C28H18Cl6 [P-1] / r2SCAN+rVV10 / slope of E<sub>g</sub> versus pressure: -169 meV/GPa / theoretical slope of E<sub>g</sub> versus the natural logarithm of volume: 1.96 eV / theoretical logarithmic volume derivative of the minimum direct bandgap: 2.16 eV / hydrostatic bulk modulus: 11.5 GPa
Li<sub>2</sub>CaMgAl<sub>2</sub>N<sub>4</sub> [P-1] / an estimate of Ce³⁺'s light (r2SCAN+U ΔSCF and a learned potential's force constants, scaled to measurement) / est. Ce(III) 5d-to-4f transition energy in emission: 1.63 eV
Na<sub>2</sub>SnF<sub>6</sub> [P-31m] / PET-MAD-S 1.6 (machine-learned potential) / wavenumber of the lowest-lying optical phonon at the Brillouin zone centre (negative if imaginary): 57.90 1/cm
Sr3Pd4In2 [C2/m] / r2SCAN / average Bader volume of Sr: 20.7 Å³ / average Bader volume of Pd: 27.6 Å³ / average Bader volume of In: 26.9 Å³
2H-NbSe<sub>2</sub> [P6<sub>3</sub>/mmc] / r2SCAN+rVV10 / interband imaginary permittivity ε″ at 3 eV: 8.3 / interband imaginary permittivity ε″ at 5 eV: 13
AgMoO<sub>2</sub>(AsO<sub>4</sub>) [P2<sub>1</sub>2<sub>1</sub>2<sub>1</sub>] / Slack's formula on r2SCAN's elastic constants / lattice thermal conductivity at 300 K from the Slack model: 1.0 W m⁻¹ K⁻¹
CuAg<sub>6</sub>Zn<sub>5</sub> [Immm] / r2SCAN / formation energy per atom: 0.0 eV/atom
C<sub>4</sub>H<sub>4</sub>Br<sub>2</sub>CuN<sub>8</sub>O<sub>6</sub> [P2<sub>1</sub>/c] / r2SCAN+rVV10 / N 2p PDOS per atom integrated over occupied states: 3.0 / mean energy of the filled nitrogen 2p states measured from the valence band edge: -5.42 eV / H 1s PDOS per atom integrated over occupied states: 0.7 / mean energy of the filled hydrogen 1s states measured from the valence band edge: -7.75 eV / Br 4p PDOS per atom integrated over occupied states: 2.4 / mean energy of the filled bromine 4p states measured from the valence band edge: -6.81 eV
Au<sub>3</sub>Ag<sub>2</sub>In [Pmmn], (100) slab, 9.6 Å thick / WC / E<sub>vac</sub> − E<sub>F</sub>: 4.8 eV
Ba<sub>3</sub>Sc<sub>2</sub>TeO<sub>9</sub> [P6<sub>3</sub>mc] / HSE06 / high-frequency dielectric constant: 3.78 / refraction index: 1.94 / n<sub>max</sub> − n<sub>min</sub>: 0.009 / below-gap reflectance: 0.103 / high-frequency polarizability α<sub>∞</sub>: 25.2 Å³ per formula unit
PbInSbBr<sub>6</sub> [P-31c] / r2SCAN+rVV10 / formation energy relative to the convex hull: 130 meV atom⁻¹ / cohesive energy: 2.70 eV/atom / mass per unit volume: 4.66 g cm⁻³ / formation energy with SOC: -0.729 eV/atom
La<sub>3</sub>AlO [Pm-3m], neutral aluminum-on-lanthanum antisite defect, 40-atom supercell, referenced to the pure elements / AM05 (remark: doubtful: it includes the strain energy of another functional's geometry) / E<sub>form</sub>: 2.1 eV
In1.25Al0.75O3 [R-3c], random alloy / r2SCAN / ΔE<sub>mix</sub>: 90.9 meV atom⁻¹ / interaction parameter Ω: 0.969 eV per shared site / mass per unit volume: 6.31 g cm⁻³ / (V − V<sub>Vegard</sub>)/V<sub>Vegard</sub>: 1.1 %
TiTcO<sub>4</sub> [P-42<sub>1</sub>m] / a test of r2SCAN's magnetic order (no splitting calculated) (remark: not an altermagnet) / average altermagnetic spin splitting (HSE06): 0.000 eV
MgAuAs [P6<sub>3</sub>mc] / r2SCAN / first-neighbor distance r(Au–As): 2.59 Å / first-neighbor distance r(Mg–As): 2.61 Å
Sr2NiAuSn4 [Amm2] / r2SCAN / L*: 73 / a* value: 2 / CIE b*: -2 / colour coordinate C* (CIELAB): 3
BaLa<sub>2</sub>Se<sub>4</sub> [I-42d] / r2SCAN+rVV10 / abs(C<sub>Q</sub>) for La: 31.5 MHz / highest nuclear quadrupole resonance frequency of lanthanum: 6.18 MHz / main component V<sub>zz</sub> of the EFG tensor at Se: 3.94 ×10²¹ V/m² / electric field gradient asymmetry η at the selenium nucleus: 0.81
coccinite (HgI<sub>2</sub>) / r2SCAN + SOC / conductivity-to-relaxation-time ratio (undoped, a direction, 600 K): 2.5e-05 ×10¹⁸ per Ω m s / conductivity-to-relaxation-time ratio (undoped, a direction, 900 K): 0.0025 ×10¹⁸ per Ω m s / intrinsic c-axis conductivity normalised by the relaxation time τ at 600 K: 1.9e-05 ×10¹⁸ per Ω m s / intrinsic c-axis conductivity normalised by the relaxation time τ at 900 K: 0.0019 ×10¹⁸ per Ω m s
C<sub>9</sub>H<sub>12</sub>N<sub>4</sub>O<sub>2</sub>S [C2/m] / r2SCAN+rVV10 / formation energy per atom: -0.2 eV/atom
Sc2In [P63/mmc] / r2SCAN / vibrational free energy F<sub>vib</sub> at T = 50 K: 27 meV atom⁻¹ / vibrational free energy F<sub>vib</sub> at T = 100 K: 22 meV atom⁻¹ / vibrational free energy F<sub>vib</sub> at T = 200 K: 1 meV atom⁻¹ / vibrational free energy F<sub>vib</sub> at T = 298 K: -32 meV atom⁻¹ / vibrational free energy F<sub>vib</sub> at T = 600 K: -175 meV atom⁻¹ / vibrational free energy F<sub>vib</sub> at T = 1000 K: -425 meV atom⁻¹
diamond cubic Si [Fd-3m], Sb on Si's site next to a vacancy of Si / HSE06 (remark: at or just beyond a band edge in HSE06) / charge-state transition level (2+/+) referenced to the VBM: -0.03 eV / charge-state transition level (2+/+) under the CBM: 1.18 eV
Mg<sub>2</sub>Mo<sub>3</sub>O<sub>8</sub> [P6<sub>3</sub>mc], substitutional chlorine on the oxygen site, Wyckoff 2a (0, 0, 0.05), at the chemical potential limit that most favors the defect / r2SCAN with HSE06 band edges / charge-state +1 formation energy (E<sub>F</sub> at the VB maximum): -0.53 eV / charge-state 0 formation energy (E<sub>F</sub> at the VB maximum): 1.50 eV / charge-state -1 formation energy (E<sub>F</sub> at the VB maximum): 4.47 eV
ScHfZnSn [P4mm] / PBEsol / wavenumber of the lowest-lying optical phonon at the Brillouin zone centre (negative if imaginary): 80.83 1/cm / e-ph resistivity at 300 K (I ∥ ab): 58.03 uOhm cm / c-axis ρ<sub>e</sub>-ph at 300 K: 116.6 uOhm cm / dimensionless electron–phonon coupling λ<sub>el</sub>-ph: 0.848 / electron mean free path at 300 K: 2.185 nm
TaRhPd [I4mm] / r2SCAN / ρλ figure of merit along the worst transport axis: 23.3 ×10⁻¹⁶ Ω m²